- ScIn2YN4 (C2/m): r2SCAN volume of the conventional unit cell 205.8 Å³, number of formula units Z 2, volume per atom 12.86 Å³
- Nb2MoN3 (P-6m2): MACE-MPA-0 (machine-learned potential) volume of the conventional unit cell 127.8 Å³, number of atoms in the cell 12